Within HSE06+D3(BJ), Hf2SnS4Se2 (P-3m1, #164) (remark: doubtful: it includes the strain energy of another functional's geometry) is found to have a ΔHf of -1.4 eV/atom.

pyrite iridium dioxide was studied in revTPSS (remark: doubtful: it includes the strain energy of another functional's geometry), where its ΔHf equals -0.6 eV/atom. Measurements on IrO2 (P42/mnm) find a formation enthalpy of -250 kJ/mol.